## TiNi7 (P-6m2)
r2SCAN results
transverse speed of sound in a polycrystal: 2.927 km/s
elastic Debye temperature: 440.6 K

## Zr2PdAl3 (R-3m), under uniaxial strain of +3% in the [1-100] direction
HSE06 results
lowest optical phonon at the zone centre (negative if imaginary): 110.5 cm⁻¹